Simulation summary

C₇H₅ClN₂O₂ [No. 2]
functional: r2SCAN+rVV10
elastic constant (C24): 0.6 GPa
elastic constant (C25): -3.1 GPa
elastic constant (C26): -2.0 GPa
elastic constant (C34): 4.8 GPa
elastic constant (C35): 7.0 GPa
elastic constant (C36): 2.2 GPa

HoRh₂Si₂(1 0 1) [No. 139], terminated by a half layer of Ho over Rh
functional: r2SCAN
work function: 3.57 eV

amorphous B₀.₇₈N₀.₂₂ (ρ = 2.123 g/cm³)
functional: r2SCAN+rVV10
remark: a learned potential made the glass
Young's modulus: 224.264 GPa
mean coordination: 4.435
mean bond length: 1.687 Å
formation energy: -0.206 eV/atom
pressure: -3.669 GPa

HfZrZn2 [Fm-3m]
functional: r2SCAN
states at the Fermi level per eV per atom of its element (Hf 5d): 0.30
states at the Fermi level per eV per atom of its element (Zr 4d): 0.26
states at the Fermi level per eV per atom of its element (Zn 3d): 0.005

Hg₂(AsO₄)F [No. 15], Co replacing Hg (CoHg), 8f (0.15, 0.39, 0.84), at equilibrium with the competing phases the host would decompose into
functional: r2SCAN with HSE06 band edges
formation energy with Fermi level at valence band top (charge +2): -0.94 eV
formation energy with Fermi level at valence band top (charge +1): -1.01 eV
formation energy with Fermi level at valence band top (charge 0): 0.38 eV

CaPdAgAu [No. 119]
functional: r2SCAN
resistivity times mean free path along worst axis: 16.7 ×10⁻¹⁶ Ω m²

SrY3(BO3)4 [R32]
functional: r2SCAN
field gradient Vzz (Sr): -3.15 ×10²¹ V/m²
field gradient's asymmetry (Sr): 0.00
quadrupole coupling size (Sr): 23.3 MHz
highest NQR line (Sr): 3.88 MHz
field gradient Vzz (Y): -5.06 ×10²¹ V/m²
field gradient's asymmetry (Y): 0.10

AcNiZn₂ [No. 63]
functional: r2SCAN
calculated band gap with spin-orbit coupling: 0.00 eV

BaLuCuAlO5 [P4mm], on the lattice of BaLuCuFeO5
functional: PBEsol
reflectance at 589 nm: 9.773 %
refractive index at 589 nm: 1.884
extinction coefficient at 589 nm: 0.187
refractive index at 193 nm: 2.445
extinction coefficient at 193 nm: 0.712

Ti₄FeIr [No. 123]
functional: r2SCAN
states at Fermi level with spin-orbit coupling: 0.71 per eV per atom
cohesive energy with spin-orbit coupling: 5.35 eV/atom

Tl2HCl [P4/mmm]
functional: rVV10
mean electron effective mass: 0.37 electron masses

MgGe(BO₃)₂ [No. 148]
functional: r2SCAN
bulk modulus: 168 GPa

MnAu₈Cu₂(0 0 1) [No. 12], d_slab = 12.1 Å
functional: HSE06
density of states within about 0.2 eV of the Fermi level: 0.238 states/eV per atom
spin polarisation near the Fermi level: -4.48 %

CoSn(0001) (P6/mmm)/InSb(111)A (F4̄3m) interface
functional: r2SCAN+rVV10
shortest distance across: 2.52 Å
interface dipole: 0.754 eV

Lu2InSn3O6 [C2/m], -3% biaxial strain in the (010) plane
functional: SevenNet-l3i5 (machine-learned potential)
lowest optical phonon at the zone centre (negative if imaginary): 33.74 cm⁻¹

Aurivillius-phase strontium bismuth tantalum oxide [No. 36], neutral Sr vacancy (VSr), Sr-rich chemical potentials
functional: r2SCAN
unrelaxed formation energy: 10.69 eV
change of net moment: 0.0 μB